Computed values

| Compound | Symmetry | Theory | Result |
|---|---|---|---|
| RbKPu2Cl8 | #10 | r²SCAN+rVV10 shifted to the HSE06 gap | 589 nm refractive index along an indicatrix axis inclined at 31° to a 1.59; n (E ∥ b, λ = 589 nm) 1.66; RI at 589 nm (30° from the c axis) 1.67 |
| La2Co2Al | C2/c | DFT-r2SCAN | elastic tensor component C11 93.4 GPa; elastic tensor component C12 49.6 GPa; elastic tensor component C13 54.9 GPa; elastic tensor component C22 76.2 GPa; elastic tensor component C23 48.7 GPa; elastic tensor component C33 92.7 GPa |